Simulation summary

HSE06 + SOC predicts that electrons in Ba3Cd2Sb4 (C2/m) has a maximum PF/τ at 300 K of 3.0 ×10¹⁰ W/(m K² s), a maximum PF/τ at 600 K of 7.3 ×10¹⁰ W/(m K² s) and a maximum PF/τ at 900 K of 11 ×10¹⁰ W/(m K² s).

r²SCAN+rVV10 gives trigonal RaMg2Bi2 (P-3m1) a density of states effective mass for electrons of 0.068 m0, a conduction-band effective DOS at 300 K of 4.5e+17 cm^-3, a splitting between the lowest and second-lowest conduction bands of 0.53 eV, a m_h of 0.42 m0, a hole density-of-states effective mass of 0.87 m0 and an effective DOS N_v (T = 300 K) of 2e+19 cm^-3.

r²SCAN+rVV10 gives Rb2Ag2SrCl6 (C2/m) a calculated bandgap energy of 3.4 eV.

r2SCAN meta-GGA predicts that La6Co2Cu (Immm) has a resistivity–mean free path product along the worst axis of 33.4 ×10⁻¹⁶ Ω m².

r²SCAN with HSE06 band edges predicts that F on O's site in RbBaScSi3O9 (P21/c) (site 4e at 0.1 0.71 0.0) has a trap level E_t − E_v (+1/-1) of 5.13 eV and a trap depth E_c − E_t (+1/-1) of 1.38 eV.

r2SCAN meta-GGA predicts that rhombohedral YNiRh2Ga4 (R-3m) has an enthalpy of formation of -0.7 eV per atom.

DD-RSH-CAM with spin-orbit coupling gives trigonal CaZn2N2 (P-3m1) a calculated E_g^dir − E_g (DD-RSH-CAM) of 0.00 eV.

r²SCAN+U gives triclinic Sc7V9O24 (P1) an electron m* at 6° relative to [101] of 15 m0 and an electron effective mass at 20° from the normal to the ac plane of 27 m0.